Computed values

r2SCAN run on orthorhombic lead tetraborate (PbB4O7) (Pmn2_1) (remark: signs depend on the cell's orientation) finished: piezoelectric constant d15 = 3.4 pC/N, piezoelectric constant d24 = 4.3 pC/N, piezoelectric constant d31 = 2.8 pC/N, piezoelectric constant d32 = 2.4 pC/N, piezoelectric constant d33 = -0.1 pC/N
r2SCAN+SOC run on ScZrZn2 (Fm-3m), (110) surface, 4.7 Å film finished: surface energy σ = 1.46 J m⁻²